Simulation summary

r²SCAN+U gives rhodonite (MnSiO3) a distance between the nearest silicon and oxygen atoms of 1.60 Å and a distance between the nearest manganese and oxygen atoms of 2.01 Å.